Simulation summary

formula & symmetry & system & functional & remark & cleavage energy [J/m^2] \\
\hline
ZrSeTe & P3m1 & sheet, 3 layers & DFT-LDA & - & 0.26 \\
In$_2$TeSe & No. 160 & freestanding sheet, thickness of 2 layers & PET-OMAD-S+D3(BJ) (machine-learned potential) & - & 0.50 \\
orthorhombic GeSe & - & freestanding sheet, thickness of 3 layers & rev-vdW-DF2 & doubtful & 0.46 \\
1T-SnSe2 & P-3m1 & sheet, 1 layer & DFT-LDA & - & 0.22 \\